DFT results

## Sr$_2$MgSbAs (#36), hole-type charge carriers
HSE06 + spin-orbit coupling results
300 K Seebeck coefficient when doped to 1e+18 carriers per cubic centimeter: 454 uV/K
300 K Seebeck coefficient when doped to 1e+19 carriers per cubic centimeter: 264 uV/K
300 K Seebeck coefficient when doped to 1e+20 carriers per cubic centimeter: 116 uV/K
300 K Seebeck coefficient when doped to 1e+21 carriers per cubic centimeter: 30 uV/K

## TlCdCl$_3$ (#62), n-type carriers
HSE06 + spin-orbit coupling results
300 K Seebeck coefficient when doped to 1e+18 carriers per cubic centimeter: -539 uV/K
300 K Seebeck coefficient when doped to 1e+19 carriers per cubic centimeter: -340 uV/K
300 K Seebeck coefficient when doped to 1e+20 carriers per cubic centimeter: -143 uV/K
300 K Seebeck coefficient when doped to 1e+21 carriers per cubic centimeter: -23 uV/K